At the r²SCAN+rVV10 shifted to the HSE06 gap level, La4N2Te3 [C2/m] shows an index of refraction along b at a wavelength of 589 nm of 2.79, a refractive index at 589 nm at 18° to the c axis of 2.98 and a real part of the refractive index at 589 nm with the electric field 49° off the a axis of 3.39. In the lab, In2S3 (γ, P-3m1) shows a refractive index of 2.84 (300 K, Sb-doped). At the r²SCAN shifted to the HSE06 gap level, ε-In2S3 shows a refractive index at 589 nm (E ⊥ c) of 3.02 and a real part of the refractive index for E ∥ c at 589 nm of 3.07. According to r²SCAN+rVV10 shifted to the HSE06 gap, TaO2Cl [Cmcm] has an index of refraction for a-polarized light (589 nm) of 2.32, an index of refraction along b at a wavelength of 589 nm of 2.10 and a real part of the refractive index for E ∥ c at 589 nm of 2.19. At the r²SCAN shifted to the HSE06 gap level, RaIr4S8 [C2/m] shows an index of refraction along b at a wavelength of 589 nm of 3.79, a refractive index at 589 nm at 7° to the c axis of 3.80 and a n (λ = 589 nm, E nearly ⊥ bc) of 4.10.